{"formula": "Sc5Mg4Zn intermetallic", "sg": "P4/mmm, No. 123", "xc": "r²SCAN", "V/N [Å³ per atom]": 22}
{"formula": "Nb7Ir6 intermetallic", "sg": "R-3m, No. 166", "case": "(10-11) face, 13.4 Å slab", "xc": "v2-sregTM", "workfunction [eV]": 4.5}